Simulation summary

We ran r2SCAN meta-GGA on Pr$_9$NaSi$_6$O$_{24}$S$_2$ (P3) and found that its volume of the unit cell (42 atoms) is 586.7 Å³ and its volume per atom is 13.97 Å³.
We ran PET-OMat-S (machine-learned potential) on zinc-blende SnGe and found that its cell volume is 240.0 Å³ and its number of formula units Z is 4.
We ran GGA-PBEsol on ZrO$_2$ (Pnma) and found that its cell volume V is 170.4 Å³ and its number of formula units Z is 4.
When Ca3PCl3 (Cmmm) is calculated with HSE06 hybrid DFT, the cell volume V is 370.0 Å³, the number of formula units Z is 2 and the volume per atom is 26.43 Å³.
When Y$_2$CeNa$_3$Se$_6$ (C2/m) is calculated with r2SCAN+rVV10, the unit cell volume (24 atoms) is 621.8 Å³.
We ran r2SCAN meta-GGA on ReTeS (F$\bar{4}$3m) and found that its unit cell volume (48 atoms) is 1041 Å³.
We ran r2SCAN+rVV10 on Ga$_2$CaBr$_4$ (C2/m) and found that its volume of the unit cell (Z = 2) is 412.3 Å³ and its volume per atom is 29.45 Å³.
We ran GGA-PBEsol on BiSnCdSb (Cm) and found that its unit-cell volume is 288.5 Å³ and its number of atoms in the cell is 8.
We ran r2SCAN+D3(BJ) on ZnSc2SiO6 (I4/m) and found that its cell volume V is 191.8 Å³ and its number of formula units Z is 2.
We ran r2SCAN meta-GGA on Lu3ScHfN4 (Cm) and found that its unit cell volume is 253.9 Å³, its number of formula units Z is 2 and its volume per atom is 14.10 Å³.
We ran GGA-PBEsol on fluorite-type NiSi$_2$ and found that its volume of the unit cell (12 atoms) is 156.6 Å³.
We ran MACE-MPA-0 (machine-learned potential) on NbLaO$_4$ (I4$_1$/a) and found that its cell volume V is 348.6 Å³, its number of atoms in the cell is 24 and its volume per atom is 14.53 Å³.